Y3NiZn2Al3 (space group P-62m) by DFT (r2SCAN) -> unit cell volume (9 atoms) 175.6 Å³
ZnCdSn₂O₆ (space group R3, rhombohedral) by r²SCAN+D3(BJ) -> unit cell volume (hexagonal axes, 30 atoms) 352.7 Å³
Sc3Mg3In2 (space group P4/mmm) by r²SCAN+rVV10 -> unit cell volume (8 atoms) 179.3 Å³
Na₂Fe₂F₇ (space group Imm2, orthorhombic) by PBE+U -> unit cell volume 599.7 Å³, number of formula units Z 4
L12 YPd₃ by PET-OMAD-S (machine-learned potential) -> unit cell volume 66.71 Å³, number of formula units Z 1
Dy3Ga5O12 (space group Ia-3d) by revPBE+D3 -> unit cell volume (Z = 8) 1878 Å³, volume per atom 11.74 Å³
YIn₂Ga₃N₆ (space group P31m, trigonal) by GFN1-xTB (tight binding) -> unit cell volume (Z = 1) 156.0 Å³
BaSrHg₄ (space group F-43m, cubic) by DFT (PBEsol) -> unit cell volume (24 atoms) 670.9 Å³, volume per atom 27.96 Å³
Bi₄SnS₄ (space group C2/m, monoclinic) by DFT (PBEsol) -> unit cell volume 526.6 Å³, number of formula units Z 2
C₆H₈As₂O₄S (space group P2₁/m, monoclinic) by r²SCAN+D4 -> unit cell volume (Z = 2) 575.6 Å³
HfNbRuZn (space group I4/mmm, tetragonal) by hybrid DFT (HSE06) -> unit cell volume (16 atoms) 265.8 Å³, volume per atom 16.61 Å³
Sc₃InO₆ (space group Ia-3, cubic) by DFT (r2SCAN) -> unit cell volume (80 atoms) 976.8 Å³
KRb₃Cl₈F₄ (space group I4/mmm, tetragonal) by DFT (r2SCAN) -> unit cell volume 838.7 Å³, number of formula units Z 2
BeHgGe₂As₄ (space group P1, triclinic) by DFT (PBEsol) -> unit cell volume (16 atoms) 357.1 Å³
VNiSb₂ (space group P-3m1, trigonal) by r²SCAN+rVV10 -> unit cell volume 75.52 Å³, number of formula units Z 1, volume per atom 18.88 Å³
AgInGeTe₄ (space group I-4, tetragonal) by DFT (PBEsol) -> unit cell volume 458.7 Å³, number of atoms in the cell 14
TlVCl₆ (space group C2/c, monoclinic) by r²SCAN+rVV10 -> unit cell volume (32 atoms) 758.4 Å³, volume per atom 23.70 Å³
TlAlCl₄ (space group I4/mcm, tetragonal) by DFT (PBEsol) -> unit cell volume 610.5 Å³, number of atoms in the cell 24
CuH (space group P6₃mc, hexagonal) by revTPSS -> unit cell volume 31.16 Å³, number of formula units Z 2
Nb2AlC (space group R3m) by DFT (PBEsol) -> unit cell volume (hexagonal axes) 171.8 Å³, number of atoms in the cell 12, volume per atom 14.31 Å³
Mg₂HgZnTe₄ (space group Pmm2, orthorhombic) by PET-OMAD-S (machine-learned potential) -> unit cell volume 257.9 Å³, number of formula units Z 1, volume per atom 32.24 Å³
MoIr (space group Pm-3m) by DFT (PBEsol) -> unit cell volume (Z = 1) 30.10 Å³
Sn₂SiGe₃ (space group Cm, monoclinic) by DFT (PBEsol) -> unit cell volume 311.4 Å³, number of atoms in the cell 12
TiS (space group P-6m2, hexagonal) by DFT (PBE) -> unit cell volume 29.79 Å³, number of atoms in the cell 2